First-principles data

[r2SCAN+U] Pu3Br3Cl4 in I-43d: mean Pu Bader volume = 22.7 Å3, mean Br Bader volume = 33.5 Å3, mean Cl Bader volume = 28.4 Å3
[r2SCAN+U] CaLaV₂O₆ in Pm: mean Ca Bader volume = 11.5 Å3, mean La Bader volume = 17.0 Å3, mean V Bader volume = 7.1 Å3, mean O Bader volume = 12.0 Å3
[r2SCAN+rVV10] C₂₆H₃₀Cl₂F₂N₄O₂Pd in P1̄: mean N Bader volume = 12.0 Å3, mean H Bader volume = 6.2 Å3, mean Pd Bader volume = 17.9 Å3, mean C Bader volume = 8.9 Å3, mean O Bader volume = 17.3 Å3, mean Cl Bader volume = 32.3 Å3
[r2SCAN] Li13Cd3 in Amm2: mean Li Bader volume = 4.5 Å3, mean Cd Bader volume = 76.2 Å3